DFT results

crystal	space group	case	functional	remark	result
NaZnSiO3(OH)	P212121	-	DFT-r2SCAN	-	electron effective mass m_e* along the c direction 0.44 mₑ; m_e* along b 0.46 mₑ; a-axis electron effective mass 0.48 mₑ
SrYMg4Pt2	Amm2	-	DFT-r2SCAN	-	a 8.267 Å; b 4.215 Å; c-axis lattice parameter 10.57 Å; density ρ 5.983 g/cc; mean nearest-neighbour distance 2.816 Å; shortest Y–neighbor distance in the first coordination shell 3.010 Å
Rb2Pm2PaS6	C2/m	-	r2SCAN+rVV10 shifted to the HSE06 gap	4f levels left out	calculated E_onset − E_g 0.05 eV; lowest photon energy with direct absorption coefficient α_dir ≥ 10 μm⁻¹ 2.12 eV; direct optical absorption coefficient α at λ = 589 nm 9.0 per μm; ideal PCE at 0.5 μm absorber thickness (direct transitions only) 20.6 %
Na2HoSbS4	P2/m	-	DFT-r2SCAN	-	m_e* along b 0.22 mₑ; electron mass 2° off the a-axis 0.49 mₑ; electron effective mass at 2° from the normal to the ab plane 1.9 mₑ
Mo2Rh3Pt3	Pm	-	DFT-r2SCAN	-	shear modulus μ 102 GPa; Young's modulus 274 GPa; Poisson ratio 0.34; density ρ 15.4 g/cc; bulk modulus under hydrostatic loading 290 GPa; elastic anisotropy index Aᵁ 0.23
Dy2ReC2	Pnma	-	DFT-r2SCAN	-	shear modulus μ 79.4 GPa; Young's modulus 198 GPa; Poisson ratio 0.25; density ρ 10.8 g/cc; bulk modulus under hydrostatic loading 132 GPa; elastic anisotropy index Aᵁ 0.31
Ge5S3Te2	C2/m	-	SevenNet-l3i5 (machine-learned potential)	-	lowest optical phonon frequency at Γ (imaginary shown as negative) -109.7 1/cm
YAgMgF6	P42nm	Zr_Y defect, under the most favorable growth conditions for the defect	r2SCAN with HSE06 band edges	-	E_f(q = +1, E_F = E_VBM) -0.97 eV; E_f(q = 0, E_F = E_VBM) 2.95 eV; E_f(q = -1, E_F = E_VBM) 7.35 eV